- MgCN2 (P63/mmc), point defect Dy_Mg: r2SCAN with HSE06 band edges (remark: further charges may be stable) FWHM at 300 K of the luminescence from hole capture by a centre of charge -1 0.90 eV
- La2IrAuZn4 (Amm2): DFT-r2SCAN volume per atom 20.1 Å³ per atom
- a-Ge33.33O66.67, point defect H_O, ⟨…⟩ over sites: DFT-HSE06 (remark: this method missed its lab check; a learned potential made the glass; often inside a band) E_vert(0→-1) referenced to the valence band maximum 5.32 eV, vertical CTL (0 → -1) depth from the CBM -0.10 eV
- SrZrO3/SrSnO3 heterojunction on SrSnO3(001): a dielectric-dependent hybrid + SOC (remark: this method failed a lab check: barrier for electrons) ΔEc (SrSnO3 relative to SrZrO3) -1.726 eV
- Li2SrGeO4 (P3121): DFT-r2SCAN electric field gradient Vzz at Li -0.141 ×10²¹ V/m², Li quadrupolar asymmetry parameter ηQ 0.48, Li quadrupolar coupling constant CQ (absolute value) 0.136 MHz, highest Li NQR frequency 0.071 MHz, electric field gradient Vzz at Sr 6.23 ×10²¹ V/m², Sr quadrupolar asymmetry parameter ηQ 0.96
- beta-Y2Si2O7 (C2/m): DFT-HSE06 calculated band gap 6.60 eV
- Sc2CdIn (Fm-3m): AM05 lowest zone-centre optic mode frequency (negative when imaginary) 114.6 cm⁻¹
- LaLuO3/KNbO3 heterojunction on SrZr0.75Hf0.25O3(001): a dielectric-dependent hybrid + SOC (remark: this method failed a lab check: barrier for electrons) ΔEc (KNbO3 relative to LaLuO3) -3.877 eV
- Y2NiIr4Si3 (P-4m2): DFT-r2SCAN dNN(Ir–Si) 2.35 Å, dNN(Ni–Ir) 2.42 Å, dNN(Y–Ir) 3.09 Å
- cubic SrF2 (110)/β-SiB3 (110) heterojunction: r2SCAN+rVV10 with HSE06 band edges ΔEv (SrF2 relative to SiB3) -5.51 eV, ΔEc (SrF2 relative to SiB3) 1.37 eV
- Sc2ZrZn2 (P4/mbm): DFT-r2SCAN ε″ (interband, 3 eV) 9.9, ε″ (interband, 5 eV) 5.9
- a-Ge10Se90: r2SCAN with HSE06's shift (remark: a learned potential made the glass) refractive index n at λ = 1550 nm 2.584
- ZrS2 (P63mc), point defect S_i, optimal growth conditions for forming the defect: r2SCAN+rVV10 with HSE06 band edges defect formation energy at mid-gap 1.34 eV
- YPdPtAl (P63mc): DFT-r2SCAN elastic constant C11 195 GPa, elastic constant C12 114 GPa, elastic constant C13 86.6 GPa, elastic constant C33 169 GPa, elastic constant C44 46.5 GPa
- CaMn2NP, (100) film, thickness: approx. 7 Å, indexing: ordered cell: DFT-PBEsol net magnetic moment μ 0.62 μ_B/atom
- DyH2Br (R-3m): r2SCAN+rVV10 ⟨V_Bader⟩(Dy) 14.6 Å^3, ⟨V_Bader⟩(H) 7.5 Å^3, ⟨V_Bader⟩(Br) 32.0 Å^3